| compound | space group | system | functional | remark | heat of formation [eV/atom] |
|---|---|---|---|---|---|
| La₆UO₁₂ | #148 | - | r²SCAN | - | -3.73 |
| Ti6SnN | R-3m | - | r²SCAN | - | -0.65 |
| Ni0.875Cu0.125O | Fm-3m | random alloy | r2SCAN+U | - | -1.15 |
| ZrTiHfN₃ | #44 | - | TM | - | -1.84 |
| Ca₂BN₂F | #62 | - | r²SCAN | - | -2.10 |
| BaAu₃Ge | #107 | - | optB86b-vdW | doubtful: it includes the strain energy of another functional's geometry | -0.54 |
| (Nb₀.₇₅Fe₀.₂₅)₂O₅ | #15 | random-alloy phase | r²SCAN | - | -2.38 |
| YbYI5 | Cmcm | - | r2SCAN+rVV10 | - | -1.61 |
| Rb₂Ca(CO₃)₂ | #166 | - | r²SCAN | - | -2.16 |
| Mg₃AgZn | #59 | - | r²SCAN | - | -0.09 |
| Ba₂ErCu₃O₆ | #123 | - | r²SCAN | - | -2.15 |
| MnCo₂In | #225 | - | GGA-PBEsol | - | 0.06 |